Formula & Space group & Method & Highest polar longitudinal frequency [cm-1] \\
\hline
Al$_{2}$Te$_{5}$ (aluminum telluride) & C2/m, monoclinic & r²SCAN and r²SCAN+rVV10 & 366 \\
AgSb$_{2}$F$_{12}$ & P$\bar{1}$, triclinic & r²SCAN+rVV10 and HSE06 & 721 \\
AgCuCdSiSe$_{4}$ & I$\bar{4}$, tetragonal & r2SCAN & 414 \\
LiGaSi (lithium gallium silicide) & F$\bar{4}$3m, cubic & r2SCAN & 349 \\
Ga2Al2GeO8 & C2/m & r2SCAN & 851 \\
CuSiAsS & R3m, rhombohedral & r2SCAN & 577 \\
KNa2P3O9 & P-1 & r2SCAN & 1352 \\
Ca2CrN3 & P-1 & r2SCAN & 941 \\
Fe$_{2}$InSnO$_{6}$ (iron indium tin oxide) & P1, triclinic & r²SCAN+U and HSE06 & 670 \\
CsSmS2 & R-3m & r²SCAN and r²SCAN+rVV10 & 287 \\
γ-TeO$_{2}$ & - & r2SCAN & 818 \\
Ga$_{3}$AlN$_{4}$ (gallium aluminum nitride) & Cm, monoclinic & r2SCAN & 796 \\
Ca3Ga2P4 & C2/c & r2SCAN & 387 \\
NaBiO$_{2}$ (sodium bismuth oxide) & C2/c, monoclinic & r2SCAN & 589 \\
K$_{3}$Ge(OH)S$_{3}$·H$_{2}$O & P$\bar{1}$, triclinic & r2SCAN & 3372 \\
NaCr3O8 & C2/m & r²SCAN+U and HSE06 & 1066 \\
K$_{2}$Ag$_{2}$GeS$_{4}$ & Fddd, orthorhombic & r2SCAN & 386 \\
gamma-LiFeO$_{2}$ & - & r²SCAN+U and HSE06 & 704 \\
KLi$_{6}$TaO$_{6}$ (potassium lithium tantalum oxide) & R$\bar{3}$m, rhombohedral & r2SCAN & 744 \\
LaAgSe$_{2}$ (lanthanum silver selenide) & P2$_{1}$/c, monoclinic & r²SCAN and r²SCAN+rVV10 & 207 \\
Ta$_{2}$Co$_{2}$AlSb (tantalum cobalt aluminum antimonide) & I$\bar{4}$2d, tetragonal & r2SCAN & 359 \\
GaNbO$_{4}$ (gallium niobium oxide) & C2/m, monoclinic & r2SCAN & 1018 \\
SrNbSbO$_{6}$ & P$\bar{3}$1c, trigonal & r2SCAN & 713 \\
RuP$_{3}$O$_{9}$ & P2$_{1}$/c, monoclinic & r²SCAN and HSE06 & 1317 \\